| Crystal | Symmetry | Functional | Volume of the unit cell [Å³] | Number of formula units Z |
|---|---|---|---|---|
| tetragonal BaZn4Si3 (barium zinc silicide) | P4/mmm, #123 | DFT-PBEsol | 147.1 | 1 |